compound, space group, theory, equilibrium crystal shape (ECS) elongation, equilibrium crystal shape (ECS) flatness, relative area of the most exposed facet family in the Wulff construction [%], area-averaged γ of the equilibrium crystal shape (ECS) [J m-2], formation energy ΔEf for a 5 nm crystallite [eV per atom], particle sphericity from the Wulff construction
tetragonal Zr2Ir, "I4/mcm, no. 140", r²SCAN, 1.04, 1, 35, 1.91, -0.431, 0.97